Compound  Space group  Case  Method  Remark  Result
Cd₅ZnO₆  #12  -  DFT-r2SCAN  -  formation energy per atom -1.28 eV atom⁻¹
ordered Mg₀.₅Zn₀.₅Se  #122  -  DFT-PBEsol  -  softest optical mode frequency at q = 0 (negative if unstable) 69.15 cm⁻¹; mean clamped-ion dielectric constant 5.863; isotropically averaged refractive index n(λ → ∞) 2.421
Mg₃Ga₄  #71  -  DFT-r2SCAN  -  plasma energy 8.25 eV; Fermi velocity v_F (rms) 12.2 ×10⁵ m/s; bulk resistivity × electron mean free path 9.38 ×10⁻¹⁶ Ω m²; ω_p,min 6.99 eV; maximum Drude plasma frequency 9.21 eV; ρ_0λ along the best axis 7.88 ×10⁻¹⁶ Ω m²
CrMnNi₁₄  #123  -  DFT-r2SCAN  -  ρλ along the worst axis 11.2 ×10⁻¹⁶ Ω m²; spin polarization of the current 30 %
Ta5RhPt4  P4/mmm  -  DFT-r2SCAN  -  computed band gap 0.00 eV
Sc2CoB6  Pbam  -  DFT-r2SCAN  metallic, and in good metals electrons carry most of the heat  bulk/shear modulus ratio 1.09; longitudinal elastic wave velocity (v_l) 10.3 km/s; speed of sound (transverse waves) 6.60 km/s; average speed of sound 7.24 km/s; T_D 1034 K; minimal lattice thermal conductivity (k_min) 3.0 W/m·K
ReFe4  I4/mmm  -  PET-OMat-S (machine-learned potential)  -  elastic tensor component C44 135.7 GPa; Hill-averaged Poisson ratio 0.294; longitudinal wave speed c_L in a polycrystal 5.378 km/s; speed of sound (shear waves, polycrystal) 2.904 km/s; Debye temperature (elastic) 419.7 K
Nb(S₂)(P₂S₆)  #64  -  r²SCAN+rVV10  -  Nb-projected mean phonon frequency 231 cm⁻¹; P-projected mean phonon frequency 402 cm⁻¹; S-projected mean phonon frequency 260 cm⁻¹
Sc₈RhIn₃  #186  -  DFT-r2SCAN  -  electric field gradient V_zz at Rh 3.35 ×10²¹ V/m²; quadrupole asymmetry parameter for rhodium 0.00; electric field gradient V_zz at In 5.20 ×10²¹ V/m²; quadrupole asymmetry parameter for indium 0.49; absolute value of eQV_zz/h at the indium nucleus 97.1 MHz; highest In NQR frequency 15.9 MHz
Mn₅Ir  #12  -  DFT-PBEsol  not the ground state  softest optical mode frequency at q = 0 (negative if unstable) 113.5 cm⁻¹
Y₃SbO₃  #12  -  DFT-r2SCAN  -  √⟨u²⟩ per Cartesian component for Y at 0 K 0.038 Å; √⟨u²⟩ per Cartesian component for Sb at 0 K 0.037 Å; √⟨u²⟩ per Cartesian component for O at 0 K 0.058 Å
Ra₂Au  #58  -  DFT-r2SCAN  -  computed band gap 0.00 eV
Sb (0001)/C-terminated ζ-Fe2N-structured W₂C (110)  -  -  r²SCAN+rVV10  -  separation work 1.24 J/m^2; contact angle (CA) 0 °; equilibrium interface separation d_eq 2.35 Å
(111) spinel zinc gallate surface  -  top layer half a layer of Ga, then Zn  DFT-r2SCAN  -  surface formation energy 2.11 J/m^2
La₂PtAu  #38  -  DFT-r2SCAN  -  bulk resistivity at room temperature 27.7 micro-ohm cm
ordered CdSiAs₀.₅P₁.₅  #5  -  DFT (LDA)  -  harmonic average of the effective mass of holes over crystal directions 0.212 m_0
lithium indium tungstate (LiInW₂O₈)  #15  (130)-oriented surface, top layer O (out of LiO), then half a layer of O, half a layer of In₂W₂O₂, O, half a layer of O, O, O, Li (out of LiO) and WO  DFT-r2SCAN  -  surface formation energy 0.64 J/m^2
LiNd2OsO6  P21/c  -  DFT-r2SCAN  -  valence-band hole effective mass at an angle of 8° to the reciprocal axis c* 2.1 m_0; hole effective mass along the b axis 3.3 m_0; hole effective mass at 8° from the a axis 4.1 m_0
CuAl₃As₂Se₂  #115  C_As center  DD-RSH-CAM  -  trap level E_t − E_v (0/1−) 0.14 eV; trap depth E_c − E_t (0/1−) 2.30 eV
Fe2(SO4)3  R-3  at 300 K  r²SCAN+U  -  constant-volume heat capacity 2.05 MJ/(m³ K)
cubic AgSbF₆ (100) on cubic MgSe₂ (100)  -  -  r²SCAN+rVV10 with HSE06 band edges  -  valence band offset ΔE_v (positive if lower in MgSe₂) -1.98 eV; conduction band offset ΔE_c (positive if lower in MgSe₂) -1.31 eV
Li₆Ag₅Zn  #12  -  DFT-r2SCAN  -  plasma energy 6.84 eV; Fermi velocity v_F (rms) 9.89 ×10⁵ m/s; bulk resistivity × electron mean free path 10.9 ×10⁻¹⁶ Ω m²; ω_p,min 6.47 eV; maximum Drude plasma frequency 7.35 eV; ρ_0λ along the best axis 9.60 ×10⁻¹⁶ Ω m²
Rb₂LiAg₃F₁₂  #148  -  DFT-r2SCAN  -  density of states effective mass for electrons 23 m_0; conduction-band effective DOS at 300 K 2.8e+21 per cm³; energy separation to the next conduction band 0.00 eV; valence-band hole effective mass 5.2 m_0; m_h* (DOS) 6.5 m_0; effective density of states in the valence band at 300 K 4.1e+20 per cm³
Cu9GaAl2  P4/mmm  -  DFT-r2SCAN  -  number of electrons in occupied 3d states per Cu atom 9.7; Cu 3d-band center vs. E_F (occupied states) -3.50 eV; number of electrons in occupied 4s states per Ga atom 1.4; Ga 4s-band center vs. E_F (occupied states) -7.20 eV; number of electrons in occupied 4p states per Ga atom 2.8; Ga 4p-band center vs. E_F (occupied states) -4.09 eV